DFT results

* calcium metagermanate perovskite (Pnma): DFT-r2SCAN highest polar longitudinal frequency 763 cm-1
* MgTaN2 (P4/mmm): DFT-r2SCAN plasma frequency 6.75 eV, rms Fermi velocity 10.2 ×10⁵ m/s, resistivity times mean free path 11.2 ×10⁻¹⁶ Ω m², lowest plasma frequency 6.52 eV, highest plasma frequency 6.86 eV, resistivity times mean free path along best axis 11.0 ×10⁻¹⁶ Ω m²
* VCuZn (I4mm): DFT-r2SCAN states at the Fermi level per eV per atom of its element (V 3d) 0.82, states at the Fermi level per eV per atom of its element (Cu 3d) 0.099, states at the Fermi level per eV per atom of its element (Zn 3d) 0.010
* tetragonal Fe₆RhV (P4/mmm): r2SCAN with spin–orbit coupling orbital moments (spins along c, V) -0.029 μB, orbital moments (spins along a, V) -0.030 μB
* orthorhombic AlHg₂KSe₄ (I222): r2SCAN+rVV10 mean Bader charge (K) 0.84 e, mean Bader charge (Hg) 0.39 e, mean Bader charge (Al) 2.22 e, mean Bader charge (Se) -0.96 e
* Y2InSi (P21/m): DFT-r2SCAN resistivity times mean free path along worst axis 59.7 ×10⁻¹⁶ Ω m²
* tetragonal Cs₂F₇Mn₂Rb (I4/mmm): r2SCAN+U formation energy -3.02 eV/atom
* orthorhombic BiO₅Sc₂ (Amm2), ISPIN = 1: r2SCAN+rVV10 volume 14.4 Å³/atom
* cubic Al(100) grown on cubic MgSe(100): r2SCAN+rVV10 (remark: this method failed a lab check: work of separation) work of separation 0.449 J/m²
* orthorhombic CN₂V₃ (Ima2), in the unit cell of Ta₃CN₂: SCAN density of states within about 0.4 eV of the Fermi level 0.386 states/eV per atom
* monoclinic lanthanum oxyorthosilicate (C2/c): DFT-r2SCAN static dielectric constant 13.3
* Heusler YAu2In (Fm-3m): DFT-r2SCAN electron phonon coupling lambda 0.72, three lowest branches share of lambda 63 %, superconducting temperature 1.7 K, superconducting temperature anisotropic 1.8 K, superconducting temperature by McMillan's formula 2.0 K, superconducting temperature by Allen and Dynes formula 2.0 K